Q: What does DFT-r2SCAN give for Mg2Pd3Au3 in Pmmm?
A: The formation energy relative to the convex hull is 0.0 meV/atom, the E_coh per atom is 3.80 eV per atom, the Fermi-level density of states is 0.19 per eV per atom, the Sommerfeld parameter γ from the bare DOS at EF is 3.52 mJ/(mol K²), the ρ is 12.39 g/cm^3 and the formation energy with SOC is -0.560 eV per atom.

Task: estimate the DFT-r2SCAN result for Ca13Pd2 in P-1.
Answer: formation energy relative to the convex hull 15 meV/atom, E_coh per atom 2.56 eV per atom, Fermi-level density of states 0.93 per eV per atom, Sommerfeld parameter γ from the bare DOS at EF 32.9 mJ/(mol K²) and ρ 2.09 g/cm^3

Q: What does DFT-r2SCAN give for B13N2 in C2/m?
A: The formation energy relative to the convex hull is 103 meV/atom, the E_coh per atom is 6.27 eV per atom, the Fermi-level density of states is 0.05 per eV per atom, the Sommerfeld parameter γ from the bare DOS at EF is 1.6 mJ/(mol K²) and the ρ is 2.63 g/cm^3.
Experimentally, B13N2 (R-3m) has a density of 2.666 g/cm³.

Q: What does DFT-r2SCAN give for the Sc-Cu-Au compound ScCu5Au6 in #65?
A: The formation energy relative to the convex hull is 74 meV/atom, the E_coh per atom is 3.86 eV per atom, the Fermi-level density of states is 0.38 per eV per atom, the Sommerfeld parameter γ from the bare DOS at EF is 10.7 mJ/(mol K²), the ρ is 14 g/cm^3 and the formation energy with SOC is -0.209 eV per atom.

Task: estimate the PBEsol+DMFT result for the yttrium manganese platinum silicide Y2MnPt3Si4 in #115.
Answer: Sommerfeld parameter γ 18.68 mJ/(mol K²)

Task: estimate the DFT-r2SCAN result for the lanthanum iron indium germanide La3FeIn3Ge2 in #189.
Answer: formation energy relative to the convex hull 66 meV/atom, E_coh per atom 4.13 eV per atom, Fermi-level density of states 0.38 per eV per atom, Sommerfeld parameter γ from the bare DOS at EF 8.19 mJ/(mol K²) and ρ 7.16 g/cm^3

Q: What does PBEsol+DMFT give for TaMoAsP in #44?
A: The Sommerfeld parameter γ is 3.644 mJ/(mol K²).

Q: What does DFT-r2SCAN give for Ni3Sn with 4 of 18 Ni atoms replaced by Cu and 3 of 6 Sn atoms by In?
A: The volume change vs. the unreacted elements is -13.46 %, the formation energy is -0.1021 eV/atom and the E_hull (compound itself excluded from the hull) is 0.0366 eV/atom.

Task: estimate the DFT-r2SCAN result for dicopper sulfide (Cu2S) in #96.
Answer: heat capacity at constant volume (50 K) 24.9 J/(mol K), heat capacity at constant volume (100 K) 47.4 J/(mol K), heat capacity at constant volume (200 K) 64.8 J/(mol K), heat capacity at constant volume (298 K) 69.9 J/(mol K), heat capacity at constant volume (600 K) 73.5 J/(mol K) and heat capacity at constant volume (1000 K) 74.4 J/(mol K)
In experiments on Cu2S (α), the heat capacity is 76.1 J/(mol K) (298 K).

Task: estimate the DFT-r2SCAN result for the Mn-Cu-Ga compound Mn2CuGa4 in #139.
Answer: formation energy relative to the convex hull 79 meV/atom, E_coh per atom 3.20 eV per atom, Fermi-level density of states 0.32 per eV per atom, Sommerfeld parameter γ from the bare DOS at EF 5.32 mJ/(mol K²) and ρ 7.15 g/cm^3

Task: estimate the PBEsol+DMFT result for Nb3TeS5 in #157.
Answer: Sommerfeld parameter γ 15.588 mJ/(mol K²)

Q: What does DFT-r2SCAN give for Cu6GaSi in Pmm2?
A: The formation energy relative to the convex hull is 10 meV/atom, the E_coh per atom is 3.94 eV per atom, the Fermi-level density of states is 0.28 per eV per atom, the Sommerfeld parameter γ from the bare DOS at EF is 5.28 mJ/(mol K²) and the ρ is 8.37 g/cm^3.

Q: What does DFT-r2SCAN give for copper thiogallate (CuGaS2) in #31?
A: The S_vib at 50 K is 13.6 J/(mol K), the S_vib at 100 K is 40.8 J/(mol K), the S_vib at 200 K is 87.6 J/(mol K), the S_vib at 298 K is 121.6 J/(mol K), the S_vib at 600 K is 187.6 J/(mol K) and the S_vib at 1000 K is 238.0 J/(mol K).

Task: estimate the PET-OMAD-S (machine-learned potential) result for AlB5N6 in R3.
Answer: lowest ω_opt(Γ) (< 0 if imaginary) 344.7 1/cm, average linear CTE at 300 K 2.119 ×10⁻⁶ K⁻¹, Grüneisen parameter at 300 K 0.792, isobaric heat capacity at 300 K 122.8 J/(mol K) and absolute entropy at 298.15 K 59.63 J/(mol K)

Task: estimate the r2SCAN+U result for the strontium iron oxide Sr10Fe10O29 in #47.
Answer: formation energy relative to the convex hull 7 meV/atom, Fermi-level density of states 0.10 per eV per atom, Sommerfeld parameter γ from the bare DOS at EF 11.8 mJ/(mol K²) and ρ 5.48 g/cm^3

Q: What does PET-OMAD-S (machine-learned potential) give for indium trifluoride (InF3) in #167?
A: The average linear CTE at 300 K is 32.76 ×10⁻⁶ K⁻¹, the linear thermal expansion coefficient perpendicular to the c axis at 300 K is 48.30 ×10⁻⁶ K⁻¹, the linear thermal expansion coefficient parallel to the c axis at 300 K is 1.684 ×10⁻⁶ K⁻¹, the Grüneisen parameter at 300 K is 0.640, the isobaric heat capacity at 300 K is 87.52 J/(mol K) and the absolute entropy at 298.15 K is 110.40 J/(mol K).
As measured, InF3 (R-3c) has a heat capacity of 92 J/(mol K) (298 K) and a standard entropy of 110 J/(mol K) (298 K).

Q: What does r2SCAN+rVV10 give for delta-germanium disulphide (GeS2) in #142?
A: The S_vib at 50 K is 10.2 J/(mol K), the S_vib at 100 K is 28.8 J/(mol K), the S_vib at 200 K is 61.2 J/(mol K), the S_vib at 298 K is 85.8 J/(mol K), the S_vib at 600 K is 134.4 J/(mol K) and the S_vib at 1000 K is 171.9 J/(mol K).
Measurements on GeS2 (phase not stated) find a standard entropy of 87 J/(mol K) (298 K).

Task: estimate the DFT-r2SCAN result for the Y-Mg-Pd-Ga compound YMgPdGa in #216.
Answer: formation energy relative to the convex hull 97 meV/atom, E_coh per atom 3.85 eV per atom, Fermi-level density of states 0.50 per eV per atom, Sommerfeld parameter γ from the bare DOS at EF 4.72 mJ/(mol K²) and ρ 6.16 g/cm^3

Task: estimate the PBEsol+DMFT result for the titanium silicide Ti5Si in #155 (pressurized to 5 GPa).
Answer: Sommerfeld parameter γ 13.338 mJ/(mol K²)

Task: estimate the DFT-r2SCAN result for SrPtAg in P21/c.
Answer: formation energy relative to the convex hull 62 meV/atom, E_coh per atom 4.02 eV per atom, Fermi-level density of states 0.25 per eV per atom, Sommerfeld parameter γ from the bare DOS at EF 1.80 mJ/(mol K²), ρ 9.15 g/cm^3 and formation energy with SOC -0.539 eV per atom

Task: estimate the DFT-r2SCAN result for CaCo4Sn6 in I-42m.
Answer: formation energy relative to the convex hull 42 meV/atom, E_coh per atom 3.79 eV per atom, Fermi-level density of states 0.42 per eV per atom, Sommerfeld parameter γ from the bare DOS at EF 10.8 mJ/(mol K²), ρ 7.92 g/cm^3 and formation energy with SOC -0.107 eV per atom

Task: estimate the DFT-r2SCAN result for the W-Pt compound WPt5 in #65.
Answer: formation energy relative to the convex hull 47 meV/atom, E_coh per atom 6.27 eV per atom, Fermi-level density of states 0.83 per eV per atom, Sommerfeld parameter γ from the bare DOS at EF 11.70 mJ/(mol K²), ρ 20.94 g/cm^3 and formation energy with SOC -0.185 eV per atom

Q: What does DFT-r2SCAN give for EuRuB4 in Pbam?
A: The formation energy relative to the convex hull is 33 meV/atom, the E_coh per atom is 6.02 eV per atom, the Fermi-level density of states is 0.43 per eV per atom, the Sommerfeld parameter γ from the bare DOS at EF is 6.06 mJ/(mol K²) and the ρ is 7.85 g/cm^3.

Task: estimate the DFT-r2SCAN result for the Ti-Tc-Al compound TiTc4Al in #65.
Answer: formation energy relative to the convex hull 0.0 meV/atom, E_coh per atom 6.04 eV per atom, Fermi-level density of states 0.38 per eV per atom, Sommerfeld parameter γ from the bare DOS at EF 5.40 mJ/(mol K²) and ρ 9.05 g/cm^3

Task: estimate the DFT-r2SCAN result for the V-Mo-Al compound V3MoAl in #2.
Answer: formation energy relative to the convex hull 100 meV/atom, E_coh per atom 4.79 eV per atom, Fermi-level density of states 0.78 per eV per atom, Sommerfeld parameter γ from the bare DOS at EF 9.25 mJ/(mol K²) and ρ 6.50 g/cm^3

Task: estimate the DFT-r2SCAN result for Mg2PtZn6 in C2/m.
Answer: formation energy relative to the convex hull 67 meV/atom, E_coh per atom 2.25 eV per atom, Fermi-level density of states 0.26 per eV per atom, Sommerfeld parameter γ from the bare DOS at EF 5.58 mJ/(mol K²), ρ 7.40 g/cm^3 and formation energy with SOC -0.255 eV per atom

Task: estimate the DFT-r2SCAN result for Hf4MnN2 in Cmcm.
Answer: formation energy relative to the convex hull 62 meV/atom, E_coh per atom 6.60 eV per atom, Fermi-level density of states 0.39 per eV per atom, Sommerfeld parameter γ from the bare DOS at EF 6.37 mJ/(mol K²), ρ 12.84 g/cm^3 and formation energy with SOC -1.138 eV per atom

Q: What does r2SCAN, harmonic, at constant volume give for Fe6GeB2 in #12?
A: The r²SCAN-calculated harmonic lattice heat capacity Cv at 298 K is 185.4 J/(mol K).

Q: What does DFT-r2SCAN give for Pd3Au2B in Immm?
A: The formation energy relative to the convex hull is 23 meV/atom, the E_coh per atom is 4.39 eV per atom, the Fermi-level density of states is 0.30 per eV per atom, the Sommerfeld parameter γ from the bare DOS at EF is 4.26 mJ/(mol K²), the ρ is 13.56 g/cm^3 and the formation energy with SOC is -0.168 eV per atom.

Q: What does PBEsol+DMFT give for the (101) surface of TiAu2 in I4/mmm (15.8 Å film)?
A: The Sommerfeld parameter γ is 14.604 mJ/(mol K²).

Q: What does DFT-r2SCAN give for the Hf-Mn-Pd compound Hf4MnPd in #123?
A: The formation energy relative to the convex hull is 58 meV/atom, the E_coh per atom is 5.71 eV per atom, the Fermi-level density of states is 0.88 per eV per atom, the Sommerfeld parameter γ from the bare DOS at EF is 12.54 mJ/(mol K²), the ρ is 12.37 g/cm^3 and the formation energy with SOC is -0.251 eV per atom.

Q: What does PBEsol+DMFT at 600 K with a fixed double counting, paramagnetic give for the Nb-Mo compound NbMo in #221 (double counting: fixed, kelvin: 600)?
A: The DMFT spectral gap in the paramagnetic state is 0.0 eV, the mass renormalisation factor within DMFT is 1.08, the Sommerfeld constant per formula unit calculated within DMFT is 3.0 mJ/(mol K²), the maximum persistent local magnetic moment along one axis in the paramagnetic state (DMFT) is 0.10 Bohr magnetons and the largest unscreened (instantaneous) local moment along one axis within DMFT is 1.75 Bohr magnetons.
In experiments on Nb0.5Mo0.5 (alloy, bcc, Im-3m), the Sommerfeld coefficient is 2.01 mJ/(mol K²).